Calculations on Ti5CN4 [I4/m, No. 87] with r²SCAN yield an electrical resistivity due to phonon scattering at 300 K in the direction of highest conductivity, calculated with r²SCAN of 15.37 μΩ cm, a r2SCAN electrical resistivity anisotropy ratio (max/min) of 1.20, a r2SCAN electron-phonon resistivity at 77 K in the Ziman approximation of 1.03 μΩ cm, a temperature coefficient of the phonon-limited resistivity at 300 K in r2SCAN of 0.462 % per K, a Drude relaxation time at 300 K (r2SCAN) of 6.9 fs and a plasma energy ħω_p (r2SCAN) of 6.41 eV.

Calculations on the magnesium platinum antimonide Mg3Pt12Sb [P4/mmm, No. 123] with r²SCAN yield an electrical resistivity due to phonon scattering at 300 K in the direction of highest conductivity, calculated with r²SCAN of 27.03 μΩ cm.

With r²SCAN, we obtain for Tb2RhAl3 [R-3m] an electrical resistivity due to phonon scattering at 300 K in the direction of highest conductivity, calculated with r²SCAN of 26.30 μΩ cm, a r2SCAN electrical resistivity anisotropy ratio (max/min) of 1.21, an electron-phonon resistivity at 77 K in the Ziman approximation of 4.98 μΩ cm, a temperature coefficient of the phonon-limited resistivity at 300 K in r2SCAN of 0.363 % per K, a Drude relaxation time at 300 K (r2SCAN) of 11.0 fs and a plasma energy ħω_p (r2SCAN) of 3.86 eV.

Calculations on the indium selenide In3Se4 [R-3m, No. 166] with r²SCAN yield an electrical resistivity due to phonon scattering at 300 K in the direction of highest conductivity, calculated with r²SCAN of 70.08 μΩ cm, a r2SCAN electrical resistivity anisotropy ratio (max/min) of 7.52, a r2SCAN electron-phonon resistivity at 77 K in the Ziman approximation of 22.41 μΩ cm, a temperature coefficient of the phonon-limited resistivity at 300 K in r2SCAN of 0.340 % per K, a Drude relaxation time at 300 K (r2SCAN) of 4.5 fs and a plasma energy ħω_p (r2SCAN) of 3.31 eV.

With r²SCAN, we obtain for the tantalum carbide Ta4C3 [R3m, No. 160] an electrical resistivity due to phonon scattering at 300 K in the direction of highest conductivity, calculated with r²SCAN of 57.68 μΩ cm.